Computed values

1. Ca4Ga2Al (R-3m): r²SCAN cell volume V (hexagonal axes) 583.2 Å³, number of atoms in the cell 21, volume per atom 27.77 Å³
2. chalcopyrite SnMgAs₂: r²SCAN cell volume V 442.4 Å³, number of formula units Z 4, volume per atom 27.65 Å³
3. ordered Ba₀.₅Sr₀.₅LaF₅ (C2): HISS+SOC cell volume V 445.1 Å³, number of atoms in the cell 28
4. Ba2IrO6 (Fm-3m): r²SCAN cell volume V (Z = 4) 545.5 Å³, volume per atom 15.15 Å³
5. In₃Cu (Pm3̄m): r²SCAN cell volume V 86.82 Å³, number of atoms in the cell 4
6. ZrBiYO₄Se (R3m): r2SCAN+rVV10 cell volume V (hexagonal axes, Z = 3) 366.0 Å³, volume per atom 15.25 Å³
7. Zr₂HfN₃ (I4/mmm): GGA-PBE cell volume V 143.8 Å³, number of formula units Z 2
8. Pb₃Se₄ (Pm3̄m): r2SCAN+rVV10 cell volume V 206.2 Å³, number of atoms in the cell 7
9. Be₂B₂O₅ (P2₁): r2SCANh cell volume V 126.7 Å³, number of formula units Z 2, volume per atom 7.040 Å³
10. YbCo2Si2 (I4/mmm): r²SCAN cell volume V (Z = 2) 142.6 Å³
11. CuZr₄Hf (P4/mmm): HSE06 cell volume V 128.0 Å³, number of atoms in the cell 6
12. In₄HgPd (P4/mmm): GGA-PBEsol cell volume V 142.9 Å³, number of atoms in the cell 6